First-principles data

r²SCAN gives Sr2YAu4Ga3 (P-4m2) a colour CIELAB (L*) of 83, a colour CIELAB (a*) of -1, a colour CIELAB (b*) of 2 and a colour CIELAB (C*) of 2.
r²SCAN predicts that Y4Pd15Bi (P4/mmm) has a colour CIELAB (L*) of 76, a colour CIELAB (a*) of 0.00, a colour CIELAB (b*) of -6 and a colour CIELAB (C*) of 6.